Formula, Symmetry, Method, Result
Cr2TeSe2, Immm, DFT (r2SCAN), V_zz(Cr) 0.36 ×10²¹ V/m²; (V_xx − V_yy)/V_zz at the Cr site 0.80; magnitude of C_Q(Cr) 1.32 MHz; position of the highest-frequency peak in the chromium NQR spectrum 0.727 MHz; V_zz(Te) -14.8 ×10²¹ V/m²; (V_xx − V_yy)/V_zz at the Te site 0.11
Ru3VP2, Pmc21, DFT (r2SCAN), V_zz(V) 4.15 ×10²¹ V/m²; (V_xx − V_yy)/V_zz at the V site 0.98; magnitude of C_Q(V) 5.21 MHz; position of the highest-frequency peak in the vanadium NQR spectrum 1.00 MHz
Cu2RbI2Br, P21/m, r²SCAN+rVV10, V_zz(Rb) 1.52 ×10²¹ V/m²; (V_xx − V_yy)/V_zz at the Rb site 0.02; magnitude of C_Q(Rb) 4.90 MHz; position of the highest-frequency peak in the rubidium NQR spectrum 2.45 MHz; V_zz(Cu) -1.65 ×10²¹ V/m²; (V_xx − V_yy)/V_zz at the Cu site 0.32
TlClO4, Pnma, DFT (r2SCAN), V_zz(Tl) -3.11 ×10²¹ V/m²; (V_xx − V_yy)/V_zz at the Tl site 0.23; V_zz(Cl) -0.52 ×10²¹ V/m²; (V_xx − V_yy)/V_zz at the Cl site 0.59; magnitude of C_Q(Cl) 1.04 MHz; position of the highest-frequency peak in the chlorine NQR spectrum 0.546 MHz
Ca2Ag3, Cmce, DFT (r2SCAN), V_zz(Ca) -1.21 ×10²¹ V/m²; (V_xx − V_yy)/V_zz at the Ca site 0.43; magnitude of C_Q(Ca) 1.20 MHz; position of the highest-frequency peak in the calcium NQR spectrum 0.251 MHz
Co3Y2Si5, C2/c, DFT (r2SCAN), V_zz(Y) -1.72 ×10²¹ V/m²; (V_xx − V_yy)/V_zz at the Y site 0.32
NbHfLaO6, P-31c, DFT (r2SCAN), V_zz(La) -1.94 ×10²¹ V/m²; (V_xx − V_yy)/V_zz at the La site 0.00; magnitude of C_Q(La) 9.66 MHz; position of the highest-frequency peak in the lanthanum NQR spectrum 2.07 MHz; V_zz(Hf) 10.1 ×10²¹ V/m²; (V_xx − V_yy)/V_zz at the Hf site 0.00
Cu6RhNi, P4/mmm, DFT (r2SCAN), V_zz(Ni) 0.75 ×10²¹ V/m²; (V_xx − V_yy)/V_zz at the Ni site 0.00; magnitude of C_Q(Ni) 2.96 MHz; position of the highest-frequency peak in the nickel NQR spectrum 1.48 MHz; V_zz(Rh) -2.13 ×10²¹ V/m²; (V_xx − V_yy)/V_zz at the Rh site 0.00